Ba<sub>4</sub>In<sub>6</sub>O<sub>13</sub> [Iba2, orthorhombic] / r²SCAN / electron Frohlich coupling 1.59 / electron polaron binding 79 meV / electron polaron mass 0.38 m_e / mean longitudinal polar phonon 48 meV